Ga2Al2NP3 (C2) was studied in PBEsol, where its wavenumber of the lowest-lying optical phonon at the Brillouin zone centre (negative if imaginary) equals 120.3 cm^-1.

beta-plumbous oxide (+1% biaxial strain in the (100) plane) was studied in r2SCAN+rVV10, where its wavenumber of the lowest-lying optical phonon at the Brillouin zone centre (negative if imaginary) equals 42.28 cm^-1.

Within PBEsol, SrCo3Ga2 (P6/mmm) (on the lattice of SrIr3Ga2) is found to have a wavenumber of the lowest-lying optical phonon at the Brillouin zone centre (negative if imaginary) of 34.43 cm^-1.

Within PBEsol, CsAcSe2 (P63/mmc) is found to have a wavenumber of the lowest-lying optical phonon at the Brillouin zone centre (negative if imaginary) of 25.84 cm^-1, a mean clamped-ion dielectric constant of 5.112, a mean long-wavelength refractive index of 2.261 and an extraordinary minus ordinary refractive index of -0.180.

LuPb (Cmcm) was studied in PBEsol, where its wavenumber of the lowest-lying optical phonon at the Brillouin zone centre (negative if imaginary) equals 31.73 cm^-1.

Si2CN4 (Aea2) (-1% biaxial strain in the (001) plane) was studied in r2SCAN, where its wavenumber of the lowest-lying optical phonon at the Brillouin zone centre (negative if imaginary) equals 80.03 cm^-1, its mean clamped-ion dielectric constant equals 3.344 and its mean long-wavelength refractive index equals 1.829.

KAgC2 (P4/mmm) (-0.75% biaxial strain in the (110) plane) was studied in HISS, where its wavenumber of the lowest-lying optical phonon at the Brillouin zone centre (negative if imaginary) equals 69.22 cm^-1.

Within r2SCAN, TiRhAu (C2/c) is found to have a wavenumber of the lowest-lying optical phonon at the Brillouin zone centre (negative if imaginary) of 65.44 cm^-1.

Mg4OTe3 (R3m) was studied in r2SCAN, where its wavenumber of the lowest-lying optical phonon at the Brillouin zone centre (negative if imaginary) equals -190.4 cm^-1, its mean clamped-ion dielectric constant equals 4.927 and its mean long-wavelength refractive index equals 2.220.

rutile-type ruthenia was studied in SevenNet-l3i5 (machine-learned potential), where its wavenumber of the lowest-lying optical phonon at the Brillouin zone centre (negative if imaginary) equals 115.8 cm^-1.

Cu4Sb (I4/m) was studied in HSE06, where its wavenumber of the lowest-lying optical phonon at the Brillouin zone centre (negative if imaginary) equals 97.19 cm^-1.

Within HSE06, Fr4Na4Te3Se (I4mm) is found to have a wavenumber of the lowest-lying optical phonon at the Brillouin zone centre (negative if imaginary) of 27.55 cm^-1.

AuAgZnIn (F-43m) was studied in HSE12, where its wavenumber of the lowest-lying optical phonon at the Brillouin zone centre (negative if imaginary) equals 79.01 cm^-1.

Mg3Zn2Se2Te3 (R3m) (+1% biaxial strain in the (10-10) plane) was studied in r2SCAN, where its wavenumber of the lowest-lying optical phonon at the Brillouin zone centre (negative if imaginary) equals 29.08 cm^-1.

Within r2SCAN, BeZn4SeTe4 (Imm2) (+1.5% biaxial strain in the (001) plane, other dimensions held) is found to have a wavenumber of the lowest-lying optical phonon at the Brillouin zone centre (negative if imaginary) of 49.07 cm^-1, a mean clamped-ion dielectric constant of 7.446 and a mean long-wavelength refractive index of 2.729.